{"compound": "Rb2(OH)Br", "space_group": "P21/m", "system": "electrons", "method": "r2SCAN + SOC", "Seebeck coefficient at 900 K (doping 1e+18 per cm³) [μV/K]": -520, "Seebeck coefficient at 900 K (doping 1e+19 per cm³) [μV/K]": -324, "Seebeck coefficient at 900 K (doping 1e+20 per cm³) [μV/K]": -145}